Computed values

antimony trisulfide (Sb2S3) in #11, (1 0 1) surface plane, outermost layer S, subsurface Sb | r2SCAN+rVV10 | displacement of surface sulfur atoms away from the middle of the slab: 0.07 angstrom
strontium peroxide (SrO2) in #15, (1 0 -1) surface plane, outermost layer O, subsurface Sr | r²SCAN | displacement of surface oxygen atoms away from the middle of the slab: 0.00 angstrom
CuPt3La2Si4 in #115, (1 1 2) surface plane, outermost layer PtSi, subsurface La2PtCuSi2 | r²SCAN | displacement of surface silicon atoms away from the middle of the slab: -0.23 angstrom | displacement of surface platinum atoms away from the middle of the slab: -0.34 angstrom
Pd2In in Pnma, (001) surface, ending in Pd over In | r²SCAN | displacement of surface palladium atoms away from the middle of the slab: -0.15 angstrom
filled skutterudite SnCo4Sb12, (1 1 0) surface plane, outermost layer half a layer of Co2Sb2, subsurface 2 Sb | r²SCAN | displacement of surface antimony atoms away from the middle of the slab: 0.12 angstrom | displacement of surface cobalt atoms away from the middle of the slab: -1.18 angstrom
C2H6O6P2Pu in #14, (1 0 0) surface plane, outermost layer H, subsurface 2 H | r2SCAN+rVV10 | displacement of surface hydrogen atoms away from the middle of the slab: 0.03 angstrom
simple cubic antimony, (2 1 0) surface plane, outermost layer half a layer of Sb, subsurface Sb | r2SCAN+rVV10 | displacement of surface antimony atoms away from the middle of the slab: -0.08 angstrom
Ti2TlC in P63/mmc, (10-10) surface, ending in Tl (out of Ti2Tl) over 2 Ti (out of Ti2Tl) and 2 C | r²SCAN | displacement of surface thallium atoms away from the middle of the slab: 0.13 angstrom
TiSmO3Cl in #12, (0 0 1) surface plane, outermost layer Cl, subsurface Sm | r²SCAN | displacement of surface chlorine atoms away from the middle of the slab: 0.19 angstrom
EuPdH3 in Pm-3m, (100) surface, ending in half a plane of PdH2 over EuH | r²SCAN | displacement of surface palladium atoms away from the middle of the slab: -0.30 angstrom | displacement of surface hydrogen atoms away from the middle of the slab: -0.21 angstrom
Ni2In-type barium hydride, (10-10) surface plane, outermost layer half a layer of H, subsurface BaH | r²SCAN | displacement of surface hydrogen atoms away from the middle of the slab: -0.53 angstrom
Mg2PtSi in P63/mmc, (10-10) surface, ending in half a plane of Si over Mg2Pt | r²SCAN | displacement of surface silicon atoms away from the middle of the slab: -0.22 angstrom
TiHfN in #65, (0 1 0) surface plane, outermost layer Hf, subsurface Ti2N2 | r²SCAN | displacement of surface hafnium atoms away from the middle of the slab: -0.15 angstrom
Al4AuPdCa2 in #38, (0 1 0) surface plane, outermost layer Al4AuPdCa2, subsurface Al4AuPdCa2 | r²SCAN | displacement of surface calcium atoms away from the middle of the slab: 0.05 angstrom | displacement of surface palladium atoms away from the middle of the slab: -0.11 angstrom | displacement of surface gold atoms away from the middle of the slab: -0.08 angstrom | displacement of surface aluminum atoms away from the middle of the slab: -0.06 angstrom
Cu2HgSiSe4 in Pmn21, (110) surface, ending in HgSe over CuSe | r²SCAN | displacement of surface mercury atoms away from the middle of the slab: -0.59 angstrom | displacement of surface selenium atoms away from the middle of the slab: 0.04 angstrom
CuScOSe in P4/nmm, (001) surface, ending in half a plane of Cu over Se | r²SCAN | displacement of surface copper atoms away from the middle of the slab: -1.15 angstrom